r²SCAN run on GaOPSe3 in P1 finished: elastic constant C45 = 2.7 GPa, elastic constant C46 = 2.6 GPa, elastic constant C56 = -2.3 GPa
r2SCAN+U run on Sr2VF7 in P21/c finished: electron DOS mass mde = 11 m_0, conduction-band effective DOS at 300 K = 8.8e+20 per cm³, energy of the next same-spin conduction band above the lowest conduction band = 0.00 eV, exchange splitting between the conduction band minima of the two spin channels = 1.20 eV, valence-band density-of-states effective mass = 15 m_0, effective density of states for holes at T = 300 K = 1.5e+21 per cm³
GGA-PBEsol run on Al4P2AsSb in R3m, at 4 GPa finished: lowest zone-center optical phonon frequency (negative if imaginary) = 42.48 cm^-1, orientation-averaged phonon thermal conductivity at 300 K = 16.43 W/mK, κL (⊥ c, 300 K) = 20.94 W/mK, mean κ_lat of the monoisotopic crystal at T = 300 K = 16.52 W/mK
r²SCAN run on Ca8InMg2 in Imm2 finished: cell volume per atom = 36.1 Å^3/atom